| crystal | space group | system | functional | κL ∥ a (within one 100 nm grain) [W m⁻¹ K⁻¹] | lattice thermal conductivity along the b axis within a single 100 nm grain [W m⁻¹ K⁻¹] | grain-interior phonon thermal conductivity parallel to c at 100 nm grain size [W m⁻¹ K⁻¹] |
|---|---|---|---|---|---|---|
| Cr1 Cu1 Hf1 S4 | Imma, orthorhombic | T = 300 K | r2SCAN meta-GGA | 3.7 | 3.8 | 2.2 |
| Cd5 Hg1 O6 | C2/m, monoclinic | T = 300 K | r2SCAN meta-GGA | 3.0 | 2.8 | 2.9 |
| Bi2 O6 Te1 | P2_1/c, monoclinic | T = 600 K | r2SCAN meta-GGA | 2.1 | 0.88 | 1.2 |
| B2 Ca1 O6 Pd1 | R-3, rhombohedral | T = 300 K | r2SCAN meta-GGA | 11 | 11 | 4.6 |